Compound  Space group  Method  Result
monoclinic In(NH$_{3}$)(NH$_{2}$)F$_{2}$  P2$_{1}$/c  r²SCAN+rVV10 and r²SCAN  Fröhlich α (electrons) 2.47; electron polaron stabilization energy 122 meV; effective mass of the electron polaron 0.72 m_0; Frohlich coupling strength for holes 6.47; effective longitudinal optical phonon frequency 48 meV
tetragonal LaVO$_{4}$  -  r²SCAN  Fröhlich α (electrons) 3.11; electron polaron stabilization energy 188 meV; effective mass of the electron polaron 2.4 m_0; effective longitudinal optical phonon frequency 58 meV
hexagonal BaGaAsO  P6$_{3}$mc  r²SCAN  Fröhlich α (electrons) 0.518; electron polaron stabilization energy 18 meV; Frohlich coupling strength for holes 0.915; E$_{b}$ (hole polaron) 33 meV
β-HfMo$_{2}$O$_{8}$  C2/c  r²SCAN  Fröhlich α (electrons) 2.91; electron polaron stabilization energy 206 meV; effective mass of the electron polaron 3.3 m_0; effective longitudinal optical phonon frequency 68 meV
rhombohedral YScO$_{3}$  R$\bar{3}$  r²SCAN  Fröhlich α (electrons) 3.10; electron polaron stabilization energy 255 meV; effective longitudinal optical phonon frequency 79 meV
YBiMg2O6  R3  r²SCAN  Fröhlich α (electrons) 1.71; electron polaron stabilization energy 121 meV; effective mass of the electron polaron 0.79 m_0; Frohlich coupling strength for holes 6.20; effective longitudinal optical phonon frequency 69 meV
monoclinic TiAs$_{2}$O$_{7}$  C2/c  r²SCAN  Fröhlich α (electrons) 3.21; electron polaron stabilization energy 262 meV; effective mass of the electron polaron 3.0 m_0; Frohlich coupling strength for holes 5.84; effective longitudinal optical phonon frequency 78 meV
Na2Ti3O7  P21/m  r²SCAN  Fröhlich α (electrons) 8.02; effective longitudinal optical phonon frequency 72 meV
half-Heusler HfRhAs  -  r²SCAN  Fröhlich α (electrons) 0.160; electron polaron stabilization energy 4.7 meV; effective mass of the electron polaron 0.24 m_0; Frohlich coupling strength for holes 0.218; E$_{b}$ (hole polaron) 6.4 meV; m* (hole polaron) 0.42 m_0
Sr2ScAlO5  Ima2  r²SCAN  Fröhlich α (electrons) 2.53; electron polaron stabilization energy 163 meV; effective mass of the electron polaron 0.92 m_0; Frohlich coupling strength for holes 3.82; E$_{b}$ (hole polaron) 253 meV; effective longitudinal optical phonon frequency 62 meV
monoclinic SrAgBiS$_{3}$  P2$_{1}$/m  r²SCAN+rVV10 and r²SCAN  Fröhlich α (electrons) 1.71; electron polaron stabilization energy 49 meV; effective mass of the electron polaron 0.65 m_0; Frohlich coupling strength for holes 3.52; E$_{b}$ (hole polaron) 104 meV
monoclinic CaBiCuSe$_{3}$  P2$_{1}$/m  r²SCAN+rVV10 and r²SCAN  Fröhlich α (electrons) 1.16; electron polaron stabilization energy 27 meV; effective mass of the electron polaron 0.42 m_0; Frohlich coupling strength for holes 3.04; E$_{b}$ (hole polaron) 74 meV